DFT results

PBEsol predicts that Hf2RhAg3 (P4mm) has a cell volume of 104.3 Å³, a number of atoms in the cell of 6 and a volume per atom of 17.39 Å³. r2SCAN predicts that Ti5Al2CN2 (R-3m) has a unit-cell volume (hexagonal axes, 30 atoms) of 379.2 Å³ and a volume per atom of 12.64 Å³. MACE-MPA-0+D3(BJ) (machine-learned potential) gives CdZnS2 (P63mc) a unit cell volume of 178.1 Å³ and a number of formula units Z of 2. r2SCAN predicts that CaZrSb (P4/nmm) has a volume of the unit cell of 160.6 Å³ and a number of atoms in the cell of 6.